| compound | space group | system | theory | remark | result |
|---|---|---|---|---|---|
| Rb₆RhF₁₂ | P-1, No. 2 | - | r2SCAN | - | energy above hull 26 meV/atom; cohesive energy 3.47 eV/atom; density 3.89 g/cm³ |
| La₂ZnSnO₆ | R-3, No. 148 | - | r²SCAN shifted to the HSE06 gap | - | refractive index at 589 nm (across c) 2.11; refractive index at 589 nm (along c) 2.03 |
| In₂O₃ | R-3, No. 148 | - | r2SCAN | - | static permittivity 11.3 |
| NiB4O7 | Cmcm | (110) surface, ending in BO over 3 O | r²SCAN+U | - | surface energy 0.65 J/m2 |
| Ag2ZnSiO4 | I-4 | holes | HSE06+SOC | - | Seebeck coefficient at 600 K (doping 1e+18 per cm³) 837 μV/K; Seebeck coefficient at 600 K (doping 1e+19 per cm³) 639 μV/K; Seebeck coefficient at 600 K (doping 1e+20 per cm³) 441 μV/K; Seebeck coefficient at 600 K (doping 1e+21 per cm³) 244 μV/K |
| Bi₂AuO₅ | P4/ncc, No. 130 | - | HSE06 | - | calculated band gap 0.00 eV |
| Li₂MgPb | Fm-3m, No. 225 | - | r2SCAN | - | unscreened plasma energy of free electrons 4.95 eV; lowest plasmon 1.15 eV; width of clear window above plasmon 0.00 eV; sunlight absorbed by an opaque piece 40 %; daylight through a 10 nm film 6 %; mean interband ε2 from 800 to 2500 nm 4.8 |
| Sc₄TiAl | Cmmm, No. 65 | - | r2SCAN | - | volume 21.8 Å³/atom |
| ordered Rb₁.₅K₀.₅CeSe₃ | C2/m, No. 12 | - | r²SCAN+rVV10 | - | energy above hull 22 meV/atom; cohesive energy 4.06 eV/atom; density 4.41 g/cm³ |
| SrCuAgSn₂ | I-4m2, No. 119 | - | r2SCAN | - | absorption of a small sphere in water (400 to 700 nm) 16 μm²/μm³; absorption of a small sphere in water (700 to 1350 nm) 11 μm²/μm³ |
| RbAg₂TiF₈ | P-1, No. 2 | - | r²SCAN shifted to the HSE06 gap | - | calculated onset above band gap 0.04 eV; onset of direct absorption at 10 per μm 1.17 eV; direct absorption at 589 nm 0.73 per μm; efficiency of an ideal solar cell 0.5 μm thick by direct absorption 15.7 % |
| LaY₅P₆ | C2/m, No. 12 | - | r2SCAN | - | energy of formation -1.85 eV/atom |
| Cu₆SnWSe₄S₄ | Imm2, No. 44 | +1.6% biaxial strain in the (010) plane | r²SCAN+SOC | - | volume 21.4 Å³/atom |
| Tm₂NiAs₂ | P6₃/mmc, No. 194 | - | r²SCAN+SOC | The undoped crystal's own electrons and holes change the coefficient by 10 μV/K or more up to 10²¹ per cm³ at 300 K, up to 10²¹ at 600 K and up to 10²¹ at 900 K, and the second set's often at heavier doping and lower temperature too. Those values, of which some even have their sign reversed, hang on the overlap, and on giving electrons and holes the same relaxation time. r2SCAN can close a real gap. In the DFT code and without spin-orbit coupling, HSE06 gives these bands no gap | undoped conductivity over relaxation time (a, 300 K) 100 ×10¹⁸ per Ω m s; undoped conductivity over relaxation time (a, 600 K) 110 ×10¹⁸ per Ω m s; undoped conductivity over relaxation time (a, 900 K) 120 ×10¹⁸ per Ω m s; undoped conductivity over relaxation time (c, 300 K) 60 ×10¹⁸ per Ω m s; undoped conductivity over relaxation time (c, 600 K) 58 ×10¹⁸ per Ω m s; undoped conductivity over relaxation time (c, 900 K) 56 ×10¹⁸ per Ω m s |
| Ca2TaN3 | Cmc21 | - | r2SCAN | - | calculated band gap 3.38 eV |
| LaRhPt | P-6m2, No. 187 | - | r2SCAN | - | unscreened plasma energy of free electrons 1.63 eV; least unscreened plasma energy over polarisations 1.53 eV; lowest plasmon 9.39 eV; sunlight absorbed by an opaque piece 43 %; daylight through a 10 nm film 14 %; width of hyperbolic range 0.00 eV |